HSE06 run on TaZnAl2 (I-4m2) finished: bulk modulus K = 134 GPa
rVV10 run on alpha-arsenic triselenide, +0.75% (010) biaxial strain finished: lowest optical-branch frequency at the BZ center (negative for an imaginary mode) = 15.75 cm⁻¹
rSCAN run on MnGa2 (P4/mmm) (remark: doubtful: it includes the strain energy of another functional's geometry) finished: formation enthalpy = -0.19 eV/atom
r²SCAN0 run on zinc blende GeSi (F-43m) finished: calculated band gap Eg = 1.80 eV [experimental value: Si0.5Ge0.5 (alloy, amorphous): optical gap = 1.45 eV (film, hydrogenated a-Si,Ge:H, about 50 at.% Ge, glow discharge, Tauc plot)]
r²SCAN+rVV10 run on C2H8Cl2MnN4O2 (Iba2) finished: O-site Vzz = 13.0 ×10²¹ V/m², asymmetry parameter of the electric field gradient at O = 0.75, unsigned quadrupole coupling constant (QCC) of O = 8.05 MHz, highest pure quadrupole resonance frequency of oxygen = 2.22 MHz, Cl-site Vzz = -4.71 ×10²¹ V/m², asymmetry parameter of the electric field gradient at Cl = 0.48
a dielectric-dependent hybrid + SOC run on junction between SrTiO3 and KTaO3 on K0.5Ag0.5Ta0.25Sb0.75O3(001) finished: valence band step from KTaO3 to SrTiO3 = 0.454 eV, calculated bandgap of SrTiO3 = 3.428 eV, calculated bandgap of KTaO3 = 3.822 eV
r²SCAN+U+rVV10 run on K3Tl3VBr8 (R-3m) finished: V-site μ_spin magnitude (incl. SOC) = 2.63 μB, total spin moment M_spin with spin–orbit coupling (SOC) = 3.00 μB per formula unit
r²SCAN+rVV10 run on NaAg2TcF8 (P2/m) finished: net magnetization = 0.00 μ_B/atom